| formula | space group | theory | result |
|---|---|---|---|
| monoclinic BiSbSe<sub>2</sub>Cl<sub>2</sub> | Pm | MACE-MPA-0+D3(BJ) (machine-learned potential) | volume of the conventional unit cell 175.4 Å³; number of formula units Z 1 |
| cubic Sr<sub>2</sub>HfAlO<sub>6</sub> | Fm-3m | hybrid DFT (HSE06) | unit cell volume 493.6 Å³; number of formula units Z 4 |
| GaAlInP3 | P3m1 | DFT (PBEsol) | unit-cell volume 131.5 Å³; number of atoms in the cell 6 |
| tetragonal Be<sub>4</sub>B | P4/nmm | rev-vdW-DF2 | conventional cell volume (10 atoms) 78.10 Å³ |
| orthorhombic Co<sub>2</sub>Cu<sub>5</sub> | Immm | DFT (r2SCAN) | unit-cell volume (14 atoms) 159.9 Å³ |
| SrPd3PtAg | R3m | r²SCAN+SOC | volume of the conventional unit cell (hexagonal axes) 331.7 Å³; number of formula units Z 3 |
| perovskite YTiO<sub>3</sub> | - | DFT (r2SCAN) | cell volume (20 atoms) 230.0 Å³ |
| tetragonal YLi<sub>2</sub>Sn<sub>2</sub> | P4/nmm | hybrid DFT (HSE06) | unit cell volume (Z = 2) 216.5 Å³ |